Calculated properties

PBEsol+DMFT run on In4Ti5, (110)-oriented film, approximately 7 Å thick, with Al on the outermost In sites finished: electronic heat capacity coefficient γ = 47.754 mJ/(mol K²)
PBEsol+DMFT run on AlRh2Ta(110) slab in P4/mmm, 4.1-Å-thick slab finished: electronic heat capacity coefficient γ = 6.848 mJ/(mol K²)
PBEsol+DMFT run on MoPt2-type Pt2V, (010) in-plane biaxial strain of -2.25% finished: electronic heat capacity coefficient γ = 5.565 mJ/(mol K²)
PBEsol+DMFT run on GeRh4TiZn2 in P4/mmm finished: electronic heat capacity coefficient γ = 6.568 mJ/(mol K²)
PBEsol+DMFT run on hexagonal B2Nb finished: electronic heat capacity coefficient γ = 2.559 mJ/(mol K²); vs lab value: Sommerfeld coefficient = 2.361 mJ/(mol K²)
PBEsol+DMFT run on CaLaCo4P4 in P4/mmm, (101) surface, 10.6 Å film finished: electronic heat capacity coefficient γ = 29.12 mJ/(mol K²)
PBEsol+DMFT run on GePdSm in Cmcm, using the SmAuGe cell parameters finished: electronic heat capacity coefficient γ = 7.545 mJ/(mol K²)
PBEsol+DMFT run on Co2Hf4NiPt in P-1, superlattice period 2 + 2 finished: electronic heat capacity coefficient γ = 12.888 mJ/(mol K²)
PBEsol+DMFT run on YFe2GeP in I4mm, (100) surface, 7.7 Å film finished: electronic heat capacity coefficient γ = 32.470 mJ/(mol K²)
PBEsol+DMFT run on Mn8N in Fm-3m finished: electronic heat capacity coefficient γ = 35.361 mJ/(mol K²)
PBEsol+DMFT run on Sc2TiZn6 in P6/mmm finished: electronic heat capacity coefficient γ = 25.596 mJ/(mol K²)
PBEsol+DMFT run on CoFeV8Zn2 in I4/mmm finished: electronic heat capacity coefficient γ = 53.26 mJ/(mol K²)
PBEsol+DMFT run on Co2LiSi in Fm-3m, using the LiRh2Si cell parameters finished: electronic heat capacity coefficient γ = 7.100 mJ/(mol K²)
PBEsol+DMFT run on As4GeVZn2 in I-42m (remark: not the ground state) finished: electronic heat capacity coefficient γ = 22.136 mJ/(mol K²)
PBEsol+DMFT run on Ni2PbGa2 in P63/mmc, on the lattice of Pt2PbGa2 finished: electronic heat capacity coefficient γ = 7.210 mJ/(mol K²)
PBEsol+DMFT run on CoIr2Pd3 in R32 finished: electronic heat capacity coefficient γ = 42.822 mJ/(mol K²)
PBEsol+DMFT run on CuNb2Sb3 in P-4m2, -1.5% [001] uniaxial strain finished: electronic heat capacity coefficient γ = 9.072 mJ/(mol K²)
PBEsol+DMFT run on Al3Rh in P6_3/mmc finished: electronic heat capacity coefficient γ = 1.728 mJ/(mol K²)
PBEsol+DMFT run on picotpaulite (Fe2S3Tl) finished: electronic heat capacity coefficient γ = 10.374 mJ/(mol K²)
PBEsol+DMFT run on Ti2W3(0001) slab in R-3m, 9.1-Å-thick slab finished: electronic heat capacity coefficient γ = 18.465 mJ/(mol K²)
PBEsol+DMFT run on Co5Cu2V in I4/mmm finished: electronic heat capacity coefficient γ = 53.888 mJ/(mol K²)
PBEsol+DMFT run on AlTi in Cmme finished: electronic heat capacity coefficient γ = 5.362 mJ/(mol K²)
PBEsol+DMFT run on Cr3N in P6322 finished: electronic heat capacity coefficient γ = 12.584 mJ/(mol K²)
PBEsol+DMFT run on Al3FeZr2 in R-3m finished: electronic heat capacity coefficient γ = 27.396 mJ/(mol K²)